Simulation summary

With r²SCAN, we obtain for CaPdAg intermetallic in Imma, no. 74 a cell volume V (Z = 4) of 241.5 Å³ and a volume per atom of 20.13 Å³.
With r²SCAN+D3(BJ), we obtain for Bi4Te3Se3 in R-3m a cell volume V (hexagonal axes) of 957.7 Å³, a number of formula units Z of 3 and a volume per atom of 31.92 Å³.
With r²SCAN, we obtain for the lanthanum iridium oxide La₃Ir₂O in C2/c, no. 15 a cell volume V of 571.0 Å³ and a number of formula units Z of 4.
With r²SCAN, we obtain for γ′-Fe₄C a cell volume V of 55.20 Å³, a number of formula units Z of 1 and a volume per atom of 11.04 Å³.
With r²SCAN, we obtain for the iron aluminum hydride Fe₃AlH in Pm3̄m, no. 221 a cell volume V of 50.75 Å³ and a number of atoms in the cell of 5.
With optB88-vdW, we obtain for Ga₂SbSe in P3̄m1, no. 164 a cell volume V of 224.2 Å³, a number of atoms in the cell of 8 and a volume per atom of 28.03 Å³.
Calculations on the beryllium cadmium zinc telluride BeCdZn₂Te₄ in Cm, no. 8 with PET-MAD-S 1.6 (machine-learned potential) yield a cell volume V of 456.0 Å³ and a number of formula units Z of 2.
Calculations on manganese tetraboride in Pnnm, no. 58 with MACE-MPA-0 (machine-learned potential) yield a cell volume V (Z = 2) of 72.45 Å³.
With GGA-PBEsol, we obtain for fcc ruthenium a cell volume V (4 atoms) of 53.54 Å³.
With r²SCAN, we obtain for AcAlIO6 in P312 a cell volume V of 126.1 Å³ and a number of formula units Z of 1.
With BEEF-vdW, we obtain for Ru₂CuAl₃ intermetallic in Cmmm, no. 65 a cell volume V of 162.3 Å³, a number of formula units Z of 2 and a volume per atom of 13.53 Å³.
With SevenNet-0 (machine-learned potential), we obtain for Cd₄S₂TeSe in Amm2, no. 38 a cell volume V of 944.9 Å³ and a number of formula units Z of 4.